Computed values

C40 Ge₂Nb by r²SCAN-L => ρ 8.10 g/cm^3, total DOS at the Fermi energy 0.49 per eV per atom [measured: density 8.2 g/cm³ (CrSi2 type, x-ray density)]
Sr4Zn4Sn19 (I-43m) by r²SCAN => ρ 5.79 g/cm^3, E_compound − E_competing phases 61 meV atom⁻¹, E_coh 3.00 eV/atom
cubic AgO₃Sb (Pn-3) by r²SCAN => ρ 6.63 g/cm^3, E_compound − E_competing phases 47 meV atom⁻¹, E_coh 3.89 eV/atom
tetragonal AgIn₃Sr₂Zn₄ (P-4m2) by r²SCAN => ρ 6.33 g/cm^3
Co₀.₆₅Si₀.₁₈Zr₀.₁₇ metallic glass by r²SCAN (remark: a learned potential made the glass) => mass density 7.634 g/cm^3, formation energy E_f -0.218 eV/atom
monoclinic Cd₂NSb₃Sn₂ (C2) by r²SCAN => ρ 6.07 g/cm^3, E_compound − E_competing phases 146 meV atom⁻¹, E_coh 2.56 eV/atom, total DOS at the Fermi energy 0.01 per eV per atom
orthorhombic FeMnPo₂ (Pccm) by r²SCAN+rVV10 => ρ 7.72 g/cm^3, E_compound − E_competing phases 116 meV atom⁻¹, E_coh 3.38 eV/atom
amorphous Ta84Al10Nb6 oxide by r²SCAN+rVV10 (remark: a learned potential made the glass) => mass density 7.030 g/cm^3, elastic modulus (E) 93.771 GPa, average cation CN 5.494, average bond length d_avg 1.939 Å, formation energy E_f -3.025 eV/atom